[WC] Cu6Pb (No. 166): cell volume V (hexagonal axes) = 289.1 Å³, number of formula units Z = 3
[r²SCAN] V3AlC2 (P63/mmc): unit-cell volume = 130.4 Å³, number of formula units Z = 2
[r²SCAN] Ru6Si (No. 63): conventional cell volume (84 atoms) = 1110 Å³
[GGA-PBEsol] SrSc2TiO6 (No. 44): cell volume = 244.8 Å³, number of atoms in the cell = 20, volume per atom = 12.24 Å³
[r²SCAN] CsSn (I41/a): cell volume V (32 atoms) = 1761 Å³, volume per atom = 55.04 Å³
[PBE+D3(BJ)] Al2S2Se (No. 164): conventional cell volume (5 atoms) = 110.0 Å³
[r²SCAN] HfMn4Ga (F-43m): conventional cell volume = 344.9 Å³, number of atoms in the cell = 24
[vdW-DF3-opt2] Tl3CuNb2Se12 (P21/c): volume of the conventional unit cell = 1888 Å³, number of formula units Z = 4
[r2SCAN+rVV10] KNaCdTe2 (No. 62): unit cell volume (20 atoms) = 651.2 Å³
[r2SCAN+rVV10] C10H6Cl6N2Zn (P-4b2): unit cell volume = 670.5 Å³, number of atoms in the cell = 50
[rMS-RPBEl] AgAlSTe (Cc): unit-cell volume = 416.5 Å³, number of atoms in the cell = 16
[r²SCAN] Bi7As9O24 (No. 1): unit cell volume (Z = 1) = 633.2 Å³
[r²SCAN] Y2NiGa10 (No. 139): unit-cell volume (Z = 2) = 471.6 Å³
[r2SCAN+rVV10] TiCr3 (No. 71): cell volume V = 98.56 Å³, number of atoms in the cell = 8, volume per atom = 12.32 Å³
[r²SCAN] Na3NbO4 (No. 31): unit cell volume (16 atoms) = 250.9 Å³
[SG4] LiMgInO3 (No. 44): volume of the conventional unit cell = 123.0 Å³, number of atoms in the cell = 12
[GGA-PBEsol] Sn2Pb2SeTe3 (C2/m): unit-cell volume (16 atoms) = 494.7 Å³
[PET-OMat-S (machine-learned potential)] CdZnSeS (No. 24): volume of the conventional unit cell (16 atoms) = 396.2 Å³
[GGA-PBEsol] Y2ZrP3 (I4/mmm): unit-cell volume (Z = 2) = 245.0 Å³
[r²SCAN] Mg2ZrSn (No. 123): unit cell volume (Z = 1) = 84.76 Å³
[r²SCAN] BaMgAu2Al (No. 119): unit-cell volume = 241.1 Å³, number of atoms in the cell = 10
[GGA-PBEsol] Cu2CdSiS4 (Ama2): conventional cell volume (32 atoms) = 618.8 Å³
[PET-OMat-S (machine-learned potential)] CaSnPbCl6 (P312): unit cell volume = 278.6 Å³, number of formula units Z = 1
[GGA-PBEsol] Pb2SeTe (No. 156): cell volume = 154.3 Å³, number of formula units Z = 1
[r²SCAN] YRhH6 (No. 166): conventional cell volume (hexagonal axes) = 196.8 Å³, number of atoms in the cell = 24
[r²SCAN] CrGe2 (P6222): unit-cell volume = 122.2 Å³, number of formula units Z = 3, volume per atom = 13.58 Å³
[BKS (force field)] α-quartz SiO2: cell volume = 114.5 Å³, number of atoms in the cell = 9
[CHGNet 0.3.0 (machine-learned potential)] L12 NbCo3: conventional cell volume = 48.72 Å³, number of atoms in the cell = 4, volume per atom = 12.18 Å³
[CAM-B3LYP] B7P2As3Sb2 (No. 160): cell volume V (hexagonal axes, Z = 3) = 598.9 Å³, volume per atom = 14.26 Å³
[GGA-PBEsol] Ca2AlTaO6 (No. 225): cell volume = 450.8 Å³, number of formula units Z = 4
[GGA-PBEsol] Pb2HfTiO6 (No. 44): unit cell volume (20 atoms) = 262.2 Å³, volume per atom = 13.11 Å³
[MACE-MPA-0 (machine-learned potential)] Sn2Si5Ge (P3m1): unit-cell volume = 195.0 Å³, number of formula units Z = 1